{"compound": "Ti2Ga3 contact to N-terminated diamond(111)", "method": "r²SCAN", "areal energy density of the interface [J/m^2]": 4.49}
{"compound": "Mg5HfRh6", "space_group": "Cmmm", "method": "r²SCAN", "ratio of absorption cross-section to particle volume for a small sphere suspended in water at wavelengths of 400 to 700 nm [μm²/μm³]": 21, "ratio of absorption cross-section to particle volume for a small sphere suspended in water at wavelengths of 700 to 1350 nm [μm²/μm³]": 6.8}